{"formula": "TaNb8", "sg": "I4/mmm, No. 139", "xc": "DFT (r2SCAN)", "conventional cell volume [Å³]": 324.7, "number of atoms in the cell": 18, "volume per atom [Å³]": 18.04}
{"formula": "Sc3Ni2Ga9", "sg": "Immm, No. 71", "xc": "DFT (r2SCAN)", "conventional cell volume [Å³]": 446.6, "number of atoms in the cell": 28}
{"formula": "sodium yttrium chloride", "sg": "R-3, No. 148", "xc": "PET-OMAD-S+D3(BJ) (machine-learned potential)", "conventional cell volume (hexagonal axes) [Å³]": 751.9, "number of formula units Z": 3, "volume per atom [Å³]": 25.06}
{"formula": "Ba3CaPb2O9", "sg": "P-3m1, No. 164", "xc": "MACE-MPA-0 (machine-learned potential)", "conventional cell volume (Z = 1) [Å³]": 256.3, "volume per atom [Å³]": 17.09}
{"formula": "KAu2PO4", "sg": "I-42m, No. 121", "xc": "DFT (PBEsol)", "conventional cell volume [Å³]": 227.2, "number of formula units Z": 2}
{"formula": "In2GaAl3P6", "sg": "P3m1, No. 156", "xc": "PET-OMat-S (machine-learned potential)", "conventional cell volume [Å³]": 271.6, "number of formula units Z": 1}
{"formula": "zinc-blende SiGe", "xc": "DFT (PBE)", "conventional cell volume [Å³]": 175.4, "number of formula units Z": 4}
{"formula": "LaAl4", "sg": "I4/mmm, No. 139", "xc": "DFT (PBE)", "conventional cell volume (Z = 2) [Å³]": 213.6}
{"formula": "Ag2Ga", "sg": "Cmcm, No. 63", "xc": "HSEsol", "conventional cell volume [Å³]": 197.5, "number of formula units Z": 4}
{"formula": "Ni4Si3", "sg": "I4/mmm, No. 139", "xc": "DFT (r2SCAN)", "conventional cell volume (Z = 2) [Å³]": 150.9}
{"formula": "BaInAlSi", "sg": "I41, No. 80", "xc": "DFT (r2SCAN)", "conventional cell volume [Å³]": 1693, "number of formula units Z": 16, "volume per atom [Å³]": 26.46}
{"formula": "TaVMn2Fe2Ge2", "sg": "P-4m2, No. 115", "xc": "DFT (r2SCAN)", "conventional cell volume (8 atoms) [Å³]": 109.8}
{"formula": "SrAg2In3", "sg": "P6/mmm, No. 191", "xc": "DFT (r2SCAN)", "conventional cell volume (Z = 3) [Å³]": 444.6}
{"formula": "Ta2Cl", "sg": "C2/m, No. 12", "xc": "DFT (r2SCAN)", "conventional cell volume [Å³]": 107.6, "number of atoms in the cell": 6}
{"formula": "LiPtAuGa", "sg": "F-43m, No. 216", "xc": "DFT (PBEsol)", "conventional cell volume (16 atoms) [Å³]": 240.7}
{"formula": "Ba3Gd2Co2O10", "sg": "P321, No. 150", "xc": "DFT (r2SCAN)", "conventional cell volume [Å³]": 327.4, "number of formula units Z": 1, "volume per atom [Å³]": 19.26}